When Ca2TaVO6 [P21/c] is calculated with DFT-r2SCAN, the theoretical density is 5.83 g/cm³, the energy relative to competing phases is -29 meV/atom and the crystal binding energy relative to isolated atoms is 6.59 eV atom⁻¹.
When the orthorhombic Sr2SnO4 (010) surface [Cmce] (terminated by O over Sr, from the bulk band edges) is calculated with DFT-HSE06, the surface ionization potential (IP) is 5.25 eV.
We ran DFT-r2SCAN on the Si_C–N_i pair in 4H-SiC (remark: Si_C–N_i can rearrange into a lower defect; N_i can rearrange into a lower defect) and found that its binding energy of the complex for Si_C^{0} + N_i^{+} ⇌ (Si_C–N_i)^{+} (> 0 is attractive) is 1.46 eV and its binding energy of the complex for Si_C^{0} + N_i^{-} ⇌ (Si_C–N_i)^{-} (> 0 is attractive) is -0.01 eV.
When K3Mn5Al3SbO18 [P1] is calculated with r2SCAN+rVV10, the B_0 is 72 GPa.
When hexagonal Pd6SnSb2 [P-62m] is calculated with DFT-r2SCAN, the width of the photon-energy range with hyperbolic dispersion is 0.00 eV and the absorptive part ε_2 of the interband dielectric function averaged from 800 to 2500 nm is 37.
When orthorhombic SrNb2Se4 [Pbcm] is calculated with DFT-HSE06, the calculated energy band gap is 1.08 eV.
We ran DFT-r2SCAN on SrSi2-type BaSi2 (uniaxial strain ∥ [001]: +1%) and found that its lowest zone-center optical phonon frequency (negative if imaginary) is 57.62 cm⁻¹.
When tetragonal Co5Al4Ge [P4/mmm] is calculated with DFT-r2SCAN, the rigidity modulus is 110 GPa, the Young's modulus (Y) is 274 GPa, the Poisson ratio is 0.25, the theoretical density is 6.86 g/cm³, the B is 183 GPa and the universal anisotropy index A^U is 0.29.
When monoclinic YBiS3 [P21/m] is calculated with r2SCAN+rVV10, the convex hull distance ΔE_hull is 53 meV/atom, the crystal binding energy relative to isolated atoms is 4.61 eV atom⁻¹, the theoretical density is 5.07 g/cm³ and the formation energy with SOC is -1.326 eV atom⁻¹.
We ran DFT-HSE06 on monoclinic Sr5Ru2N6 [C2/c] and found that its calculated E_g (direct) is 0.49 eV, its bandgap calculated with spin–orbit coupling (SOC) is 0.34 eV and its calculated spin-orbit-corrected direct band-gap energy is 0.46 eV.
We ran DFT-r2SCAN on cubic NbVMn2 [Fm-3m] and found that its L* is 76, its CIELAB a* is 0.00, its b* is 0.00 and its CIE 1976 a,b chroma is 0.00.
We ran r2SCAN+rVV10 on a-Hf22.2Al14.3Sr5.5O31.3N26.7 (remark: a learned potential made the glass) and found that its high-frequency dielectric constant ε_∞ is 4.72 and its static permittivity ε_s is 17.7.
In the lab, BeO (P63mc) at ambient pressure shows a thermal conductivity of 250 W/(m K) (substrate) and a thermal conductivity of 220 W/(m K). In the lab, BeO (bromellite, P63mc) at ambient pressure shows a thermal conductivity of 370 W/(m K) (in the basal plane). We ran DFT-PBEsol on hexagonal BeO [P63/m] (at p = 3 GPa) and found that its lowest zone-center optical phonon frequency (negative if imaginary) is 235.3 cm⁻¹, its κ_l,avg (300 K) is 95.59 W/(m·K), its κ_ph(300 K) perpendicular to the c axis is 63.31 W/(m·K), its κ_L along the c axis at room temperature is 160.2 W/(m·K) and its isotropic average of the lattice thermal conductivity tensor at room temperature in the absence of isotopic disorder is 95.91 W/(m·K).
When orthorhombic Sb2Se3 [Pnma] is calculated with r2SCAN+rVV10 shifted to the HSE06 gap, the calculated offset of the absorption onset above the band gap is 0.10 eV, the energy at which direct absorption first reaches 10 per micrometre is 1.84 eV, the coefficient of direct absorption for 589 nm light is 26 per μm and the ideal solar cell efficiency for a 0.5 μm thick absorber with direct absorption only is 29.7 %.
We ran DFT-r2SCAN on tetragonal ZnCr5S8 [I-4m2] (at 600 kelvin) and found that its cubic-to-harmonic force ratio in percent at classical thermal displacements is 23, its Γ_4ph as a percentage of Γ_total for heat-carrying phonons is 10 and its coherence contribution to lattice thermal conductivity in percent is 6.
We ran r2SCAN+D3(BJ)-ATM on a Zn_Al center in tetragonal ZrCuAl2 [P4/mmm] (sublattice concentration 1/16) and found that its substitution energy E_sub is 0.55 eV.
When triclinic C16H11NO2 [P-1] is calculated with r2SCAN+rVV10, the ⟨V_Bader⟩(C) is 10.0 Å3, the ⟨V_Bader⟩(H) is 6.3 Å3, the ⟨V_Bader⟩(O) is 16.1 Å3 and the ⟨V_Bader⟩(N) is 16.4 Å3.
When tetragonal V2MoCo [P4/mmm] is calculated with DFT-r2SCAN, the unscreened Drude ħω_p is 4.68 eV, the lowest bare plasma energy over all polarisations is 4.50 eV, the lowest plasmon energy is 15.34 eV, the plasmonic FOM (−Re ε/Im ε) at 633 nm is 0.08, the α_s (opaque sample) is 35 % and the daylight transmittance of a 10 nm film is 12 %.
We ran DFT-r2SCAN on tetragonal Nb4MoSn2Si [I4/mcm] and found that its magnitude of C_Q(Mo) is 3.07 MHz, its Mo NQR frequency ν_NQR (highest line) is 0.920 MHz, its zz component of the Sn electric-field-gradient tensor in its principal axis system is 10.2 ×10²¹ V/m², its η of the EFG at Sn is 0.24, its zz component of the Si electric-field-gradient tensor in its principal axis system is 3.89 ×10²¹ V/m² and its η of the EFG at Si is 0.00.
We ran r2SCAN+rVV10 shifted to the HSE06 gap on monoclinic C7H6ClN5 [P21/c] and found that its refractive index at 589 nm in a direction 50° from the a axis is 1.63, its real part of the refractive index for E ∥ b at 589 nm is 1.89 and its n (λ = 589 nm, E at 27° to c) is 1.93.
We ran r2SCAN + spin-orbit coupling on monoclinic Mg2TiTa2N6 [C2/m] (remark: The undoped crystal's own electrons and holes change the coefficient by 10 μV/K or more up to 10¹⁸ per cm³ at 900 K, and the second set's often at heavier doping and lower temperature too. Those values hang on the gap, and on giving electrons and holes the same relaxation time. r2SCAN usually makes a gap too narrow. HSE06 gives these bands a gap of 1.65 eV) and found that its Seebeck coefficient along the most conductive principal axis at 600 K without doping is -3 μV/K, its Seebeck coefficient along the most conductive principal axis at 900 K without doping is -18 μV/K, its 600 K undoped thermopower along the axis of second-highest σ is 229 μV/K, its 900 K undoped thermopower along the axis of second-highest σ is 109 μV/K, its zero-doping Seebeck coefficient at 600 K in the third most conductive principal direction is -452 μV/K and its zero-doping Seebeck coefficient at 900 K in the third most conductive principal direction is -214 μV/K.
We ran HSE06+D3 on a sheet of rhombohedral MgS2C2O6F6 [R-3] (layer count 1) and found that its mean nearest-neighbour (NN) spacing is 1.423 Å, its out-of-plane distance between the outermost atoms is 7.722 Å and its lattice parameter a is 5.014 Å.
When a C_i center in β-Si3N4 (growth conditions giving the lowest defect formation energy) is calculated with r2SCAN with HSE06 band edges, the E_f(q = +4, E_F = E_VBM) is 3.15 eV, the E_f(q = +3, E_F = E_VBM) is 3.26 eV, the E_f(q = +2, E_F = E_VBM) is 3.75 eV and the E_f(q = +1, E_F = E_VBM) is 4.62 eV.
When monoclinic FeScTaO5 [P21] is calculated with r2SCAN+U, the cell volume per atom is 12.9 A^3/atom.
When Ca4TbO(BO3)3 [Cm] (at 300 K) is calculated with DFT-r2SCAN, the κ_ph is 1.5 W/(m·K), the lattice contribution to the thermal conductivity with 100 nm grains is 1.4 W/(m·K), the lattice thermal diffusivity is 0.65 mm²/s and the isochoric heat capacity per unit volume is 2.30 MJ/(m³ K).
We ran DFT-r2SCAN on tetragonal LaPdAgSn2 [I-4m2] and found that its magnitude of C_Q(Pd) is 13.4 MHz, its Pd NQR frequency ν_NQR (highest line) is 4.01 MHz, its zz component of the Ag electric-field-gradient tensor in its principal axis system is -0.93 ×10²¹ V/m², its η of the EFG at Ag is 0.00, its zz component of the Sn electric-field-gradient tensor in its principal axis system is 9.77 ×10²¹ V/m² and its η of the EFG at Sn is 0.22.
We ran r2SCAN+D3(BJ) on 1T-HfSe2 [P-3m1] and found that its lowest zone-center optical phonon frequency (negative if imaginary) is 106.3 cm⁻¹, its κ_l,avg (300 K) is 9.228 W/(m·K), its κ_ph(300 K) perpendicular to the c axis is 12.67 W/(m·K) and its isotropic average of the lattice thermal conductivity tensor at room temperature in the absence of isotopic disorder is 9.326 W/(m·K).
When tetragonal Ir6CoSi7 [P4/mmm] is calculated with DFT-r2SCAN, the density of states within about 0.4 eV of the Fermi energy is 0.457 states/eV per atom.
We ran DFT-r2SCAN on monoclinic LaZnIn4 [P21/m] and found that its nearest-neighbour Zn–In distance is 2.71 Å, its nearest-neighbour spacing d(In–In) is 2.96 Å and its nearest-neighbour La–In distance is 3.30 Å.
When tetragonal Cu2AuZn [P4/mmm] is calculated with DFT-r2SCAN, the λ at the reflectance dip is 460 nm and the reflectance at the dip minimum is 50 %.
We ran DFT-HSE06 on CaGeO3 wollastonite [P-1] and found that its magnetic moment per atom is 0.00 μB per atom.
When a Co_Cd center in tetragonal CdBeTe2 [I-42d] (growth conditions giving the lowest defect formation energy) is calculated with r2SCAN+rVV10 with HSE06 band edges, the E_f(q = 0, E_F = E_VBM) is 0.46 eV, the E_f(q = -1, E_F = E_VBM) is 1.96 eV and the E_f(q = -2, E_F = E_VBM) is 5.31 eV.